Computed values

Within the RPA on formation and cohesion (on r2SCAN's orbitals), Ni$_3$Si (space group P6$_3$/mmc) is found to have a RPA cohesive energy of 4.64 eV atom⁻¹ and an energy of formation from the elements within the RPA of -0.33 eV atom⁻¹. Measurements on Ni3Si (β', cubic, Pm-3m) find a formation enthalpy of -35.5 kcal/mol, or -0.385 eV/atom.
Within r²SCAN, Ga$_2$CuMgSr (space group Imm2) is found to have an average Bader volume per Sr atom of 19.5 Å3, an average Bader volume per Mg atom of 7.6 Å3, an average Bader volume per Cu atom of 24.6 Å3 and an average Bader volume per Ga atom of 26.5 Å3.
Re$_2$SeS$_3$ (space group P-1) was studied in r2SCAN+rVV10, where its electron effective mass parallel to the layers equals 0.53 mₑ, its density of states effective mass for electrons equals 1.1 mₑ, its 300 K effective density of conduction-band states N$_C$ equals 2.9e+19 cm^-3, its energy separation between the two lowest conduction bands equals 0.60 eV, its effective mass of a hole (m*$_h$) equals 1.3 mₑ and its hole mass m$_h$ along the layers equals 1.4 mₑ.
Hf4CN3 (space group R-3m) was studied in r²SCAN, where its theoretical density equals 13.48 g/cm3, its decomposition energy (negative if stable) equals 23 meV per atom, its cohesive energy (E$_{coh}$) equals 7.65 eV atom⁻¹ and its N(E$_F$) equals 0.26 per eV per atom.
Within HSE06 with spin–orbit coupling, holes in Sc2Se3 (space group Fddd) is found to have a Seebeck coefficient at 300 K and a carrier concentration of 1e+18 cm⁻³ of 443 μV/K, a Seebeck coefficient at 300 K and a carrier concentration of 1e+19 cm⁻³ of 250 μV/K and a Seebeck coefficient at 300 K and a carrier concentration of 1e+20 cm⁻³ of 90 μV/K.
A (010) slab of AlZnPS (space group Pmm2) was studied in r2SCAN+rVV10, where its E$_{surf}$ equals 1.06 J/m2.
CaTeO4 (space group Pbcn) was studied in r²SCAN, where its d$_{NN}$(Te–O) equals 1.85 Å and its d$_{NN}$(Ca–O) equals 2.35 Å.
Sr3TiSnO7 (space group I4mm) was studied in rigid-ion Morse (force field), where its elastic stiffness constant C$_{44}$ equals 57.43 GPa, its Poisson's ratio (Voigt–Reuss–Hill average) equals 0.276, its longitudinal sound speed in the polycrystalline material equals 6.348 km/s, its polycrystalline transverse sound velocity equals 3.531 km/s and its Θ$_D$ (elastic) equals 488.2 K.